Calculated properties

| Formula | Symmetry | Functional | Result | experiment |
|---|---|---|---|---|
| Mg3Ni4Sn2 | P-3m1 | DFT (r2SCAN) | shear modulus G 48.8 GPa; E-modulus 127 GPa; Poisson's ratio ν 0.31; ρ 6.77 g/cc; bulk modulus 109 GPa; universal anisotropic index 2.0 | - |
| tetragonal Be₃SiB₂ | P4₂/nmc | DFT (r2SCAN) | shear modulus G 193 GPa; E-modulus 416 GPa | - |
| hexagonal Ru₃Ir | P6₃/mmc | DFT (r2SCAN) | shear modulus G 202 GPa; E-modulus 509 GPa; Poisson's ratio ν 0.26; ρ 15.1 g/cc; bulk modulus 352 GPa; universal anisotropic index 0.09 | - |
| monoclinic ScSbSe₃ | P2₁/m | r²SCAN+rVV10 | shear modulus G 17.2 GPa; E-modulus 44.0 GPa; Poisson's ratio ν 0.28; ρ 5.10 g/cc; bulk modulus 30.4 GPa; universal anisotropic index 2.0 | - |
| hexagonal Nb₃Te₄ | P6₃/m | r²SCAN+rVV10 | shear modulus G 41 GPa; E-modulus 102 GPa | - |
| orthorhombic Ti₇Rh | Immm | DFT (r2SCAN) | shear modulus G 48 GPa | - |
| triclinic MgMn₂(PO₄)₂F₂ | P1̄ | r²SCAN+U | shear modulus G 57.7 GPa; E-modulus 144 GPa; Poisson's ratio ν 0.25; ρ 3.43 g/cc; bulk modulus 89.1 GPa; universal anisotropic index 0.87 | - |
| tetragonal KIn₃As₂Se₂ | I4̄m2 | r²SCAN+rVV10 | shear modulus G 16 GPa; E-modulus 42 GPa | - |
| rhombohedral LaPd₂Al | R3̄m | DFT (r2SCAN) | shear modulus G 30.1 GPa; E-modulus 81.2 GPa; Poisson's ratio ν 0.35; ρ 7.52 g/cc; bulk modulus 88.7 GPa; universal anisotropic index 0.43 | - |
| tetragonal In₂SbTe | P4/mmm | r²SCAN+rVV10 | shear modulus G 29.3 GPa; E-modulus 74.7 GPa; Poisson's ratio ν 0.28; ρ 6.98 g/cc; bulk modulus 55.4 GPa; universal anisotropic index 0.68 | - |
| tetragonal MnPdPt₂ | P4/mmm | DFT (r2SCAN) | shear modulus G 80.2 GPa; E-modulus 212 GPa; Poisson's ratio ν 0.32; ρ 15.4 g/cc; bulk modulus 201 GPa; universal anisotropic index 0.72 | - |
| tetragonal Sr₂CaPN | P4/mmm | DFT (r2SCAN) | shear modulus G 47.0 GPa; E-modulus 111 GPa; Poisson's ratio ν 0.18; ρ 3.58 g/cc; bulk modulus 58.0 GPa; universal anisotropic index 0.20 | - |
| tetragonal Ti₂MnRh₉ | P4/mmm | DFT (r2SCAN) | shear modulus G 130 GPa; E-modulus 331 GPa; Poisson's ratio ν 0.27; ρ 10.7 g/cc; bulk modulus 240 GPa; universal anisotropic index 0.56 | - |
| Hf3C2O | C2/m | DFT-PBEsol | shear modulus G 159 GPa; E-modulus 389 GPa | - |
| monoclinic cobalt(IV) oxide | C2/m | r²SCAN+U+rVV10 | shear modulus G 43.7 GPa; E-modulus 111 GPa; Poisson's ratio ν 0.27; ρ 5.07 g/cc; bulk modulus 47.9 GPa; universal anisotropic index 11 | - |
| tetragonal Mo₂Si | I4/mcm | DFT (r2SCAN) | shear modulus G 129 GPa; E-modulus 333 GPa | - |
| Ruddlesden–Popper SRO327 | Ccce | DFT (r2SCAN) | shear modulus G 60 GPa | - |
| ScFeGe | P4/nmm | DFT (r2SCAN) | shear modulus G 64.9 GPa; E-modulus 162 GPa; Poisson's ratio ν 0.25; ρ 5.78 g/cc; bulk modulus 107 GPa; universal anisotropic index 0.63 | - |
| SrRuIrO6 | P312 | DFT (r2SCAN) | shear modulus G 40.4 GPa; E-modulus 107 GPa; Poisson's ratio ν 0.33; ρ 6.35 g/cc; bulk modulus 86.8 GPa; universal anisotropic index 1.2 | - |
| hexagonal NdZnIn | P6₃/mmc | DFT (r2SCAN) | shear modulus G 48.3 GPa; E-modulus 116 GPa; Poisson's ratio ν 0.20; ρ 7.34 g/cc; bulk modulus 63.0 GPa; universal anisotropic index 0.44 | - |
| tetragonal BaAg₂BiAs | P4/nmm | r²SCAN+rVV10 | shear modulus G 25.7 GPa; E-modulus 67.4 GPa; Poisson's ratio ν 0.31; ρ 8.21 g/cc; bulk modulus 60.1 GPa; universal anisotropic index 0.11 | - |
| LiCu4 | I4/m | DFT (r2SCAN) | shear modulus G 47 GPa; E-modulus 124 GPa | - |
| Mn(HSO4)2 | P21/c | r²SCAN+U | shear modulus G 17.3 GPa; E-modulus 43.8 GPa; Poisson's ratio ν 0.27; ρ 2.63 g/cc; bulk modulus 26.2 GPa; universal anisotropic index 1.2 | density 2.389 g/cm³ (298 K, pycnometry) |
| orthorhombic ordered CrMn₂Ge₀.₅Si₀.₅C | Amm2 | DFT (r2SCAN) | shear modulus G 91 GPa; E-modulus 223 GPa | - |